Compound, Space group, Case, Functional, Remark, Result, lab value
Rh₃Ag₂Sb (rhodium silver antimonide), "P3̄m1, No. 164", under biaxial strain of -1.2% in the (0001) plane, r2SCAN, -, DOS near EF (about ±0.2 eV) 0.789 states/eV per atom; total energy per atom referenced to zero strain 4.813 meV atom⁻¹; mean in-plane normal stress in the tension-positive convention -4.154 GPa, -
Zr₃Al₃C₅ (zirconium aluminum carbide), "P6₃/mmc, No. 194", "(101̄0) surface plane, terminated by 2 C (out of Zr₂Al₂C₃) over Zr₂Al₂C (out of Zr₂Al₂C₃) and Zr₂Al₂C₄", r2SCAN, -, WF 4.1 eV, -
intermetallic MgZrIrIn, "F4̄3m, No. 216", under biaxial strain of +3% in the (001) plane, LAK, -, cell volume per atom 19 Å³/atom, -
NaH₂PO₂, "C2/m, No. 12", -, r²SCAN+rVV10 shifted to the HSE06 gap, -, direct-transition absorption onset at α = 1 × 10⁴ cm⁻¹ 6.95 eV; calculated onset–gap separation (E_onset − E_gap) 0.25 eV; direct-transition absorption onset at α = 10 × 10⁴ cm⁻¹ 7.48 eV; direct optical absorption coefficient α at λ = 589 nm 0.00 per μm; photovoltaic efficiency limit of a 0.5 μm film from direct optical transitions 0.0 %, -
intermetallic Mn₂MoAl, "P4/mmm, No. 123", -, r2SCAN, -, wavelength at the reflectance minimum 660 nm; reflectivity at the bottom of the spectral dip 47 %, -
NS, P21/c, -, G0W0+BSE, -, exciton binding energy (lowest direct state) 1.188 eV; first bright exciton energy EX 4.321 eV; n at 589 nm including e–h interaction 2.262, refractive index 2.046 (monoclinic)
intermetallic NiCu₃Mg₂, "P3̄m1, No. 164", -, PET-OMat-S (machine-learned potential), -, GH 21.75 GPa; Hill-averaged Young's modulus 60.18 GPa; C11 132.0 GPa; C12 58.24 GPa; C13 54.52 GPa; C33 182.8 GPa, -
WRuCo2, P4/mmm, -, HSE12s, without LO-TO splitting, highest optical phonon frequency at Γ 325 1/cm, -
MnFe2Co, I4/mmm, -, r2SCAN, -, interband part of Im ε(ω) at a photon energy of 0.5 eV 17; interband part of Im ε(ω) at a photon energy of 0.75 eV 19; interband part of Im ε(ω) at a photon energy of 1 eV 25; interband part of Im ε(ω) at a photon energy of 1.25 eV 28; interband part of Im ε(ω) at a photon energy of 1.5 eV 34; interband part of Im ε(ω) at a photon energy of 2 eV 30, -
Ti5FeSb2, I4/mcm, 121Sb Mössbauer spectrum, r2SCAN, -, Sb Mössbauer isomer shift with respect to InSb 2.14 mm/s; eQV_zz(Sb) -5.58 mm/s; Sb-site Vzz 12.7 ×10²¹ V/m²; EFG asymmetry parameter η at the Sb site 0.93, -
MgZn₂Se₃ (magnesium zinc selenide), "P6₃mc, No. 186", -, evGW0@PBEsol, -, calculated band-gap energy 2.9 eV, -
In₃GaN₄ (indium gallium nitride), "Cm, No. 8", "2p core orbital of gallium, reference: gallium, in space group 64", r2SCAN, -, binding energy relative to the valence band maximum 1115.77 eV; shift in binding energy -0.63 eV; core-level binding energy shift due to initial-state effects -1.91 eV; relaxation contribution to the binding energy shift 1.28 eV, -
CsBiTe₂ (cesium bismuth telluride), "R3̄m, No. 166", -, r²SCAN+rVV10, -, bulk modulus B0 29 GPa, -
Si2CN4, Aea2, +1% uniaxial strain along [010], HSE06+BSE, -, exciton binding energy (lowest direct state) 1.471 eV; n at 589 nm including e–h interaction 1.901, -
Ti₅O (titanium oxide), "C2/c, No. 15", -, r²SCAN with the coupling to phonons, -, γ (r2SCAN) 13.21 mJ/(mol K²), -
SrCu₂B₂O₆, "I4̄2m, No. 121", -, GW (G0W0 from r²SCAN), -, quasiparticle weight at the valence band maximum 0.73; quasiparticle weight at the conduction band minimum 0.69, -